First-principles data

| Crystal | Space group | Functional | Remark | Result |
|---|---|---|---|---|
| wolframite-type nickel tungsten oxide | - | r²SCAN | not the ground state | net moment per formula unit 2.00 μB |
| Ti3Au4N2 | P-3m1 | PBEsol | - | net moment m per formula unit 0.00 μ_B |
| Ba3As4O12Br2 | P-3 | r²SCAN+rVV10 | - | magnetic moment 0.00 μB per formula unit |
| Nb4VN5 | C2/m | PBE | not the ground state | total magnetic moment per formula unit 0.27 μB |
| Mn3Fe2CoNi3 | Cmmm | r²SCAN | - | magnetic moment 21.59 μB/formula unit |
| Cu9In5 | P-6m2 | r²SCAN | - | magnetic moment 0.00 μB per formula unit |
| Sr2MoMnO6 | P4/mmm | LDA | another spin order may be lower | magnetic moment 2.60 μB/formula unit |
| Mn2Te3 | R-3 | AM05 | - | total magnetic moment per formula unit 0.00 μB |
| CeRu4As12 | Im-3 | r²SCAN | - | total magnetic moment 0.00 μB per formula unit |
| Na3MoO4 | I-42m | TASK | another spin order may be lower | total spin moment per formula unit 1.00 μB |
| TiV5Mo2 | I4/mmm | r²SCAN | - | net magnetic moment 2.97 μB/formula unit |
| Si19As6H6F4 | P3 | r²SCAN | - | net magnetic moment 0.00 μB/formula unit |
| Ge5Nb12SiTe24 | P-1 | r²SCAN+rVV10 | - | magnetic moment per formula unit 0.00 μB |
| K6PdTe2 | Immm | r²SCAN+rVV10 | - | total spin moment per formula unit 0.00 μB |
| KSr2TaO5 | Immm | r²SCAN+rVV10 | - | net magnetic moment 0.00 μB/formula unit |
| CsMnF5 | Pmc21 | PBE+U | another spin order may be lower | total magnetic moment per formula unit 3.00 μB |
| CuMgPu2O8 | Cmmm | r²SCAN | - | magnetic moment per formula unit 3.0 μB |
| ZrTi2Nb2In | P4mm | r²SCAN | - | total magnetic moment 0.00 μB per formula unit |
| MoInO4 | I4_1md | PBEsol | another spin order may be lower | magnetic moment 0.91 μB/formula unit |
| La2Co15Ni2 | R-3m | r²SCAN | - | net magnetic moment 26.06 μB/formula unit |
| Ti2Be4B2C3 | R-3m | r²SCAN+rVV10 | - | total spin moment 0.00 μB per formula unit |
| MgAl2GeAs4 | I-4 | r²SCAN | - | total magnetic moment 0.00 μB/formula unit |
| PdAlO2 | R-3m | r²SCAN | - | net magnetic moment 0.00 μB/formula unit |
| bismuth sesquioxide (Bi2O3) | P23 | r²SCAN | - | net magnetic moment 0.00 μB per formula unit |
| KSb(BO3)2 | R-3 | r²SCAN | - | total spin moment 0.00 μB/formula unit |
| Sc3Al2 | P4_2/mnm | r²SCAN | - | total spin moment per formula unit 0.00 μB |
| SrNi9P5 | P6_3/mmc | PBE | - | total spin moment per formula unit 0.00 μB |
| CsLi3Hg2S4 | I-4m2 | r²SCAN | - | net moment per formula unit 0.00 μB |
| Ag2AlFeS4 | I-4 | HSE06 | another spin order may be lower | magnetic moment 5.00 μB/formula unit |
| Ca2Mn2CuNiAs4 | I2_12_12_1 | N12 | another spin order may be lower | net magnetic moment 6.51 μB/formula unit |
| RhCoNiAl3 | P3m1 | OFR2 | another spin order may be lower | net magnetic moment 1.20 μB per formula unit |
| TiFeIn5 | P4/mmm | r²SCAN | - | magnetic moment 0.00 μB/formula unit |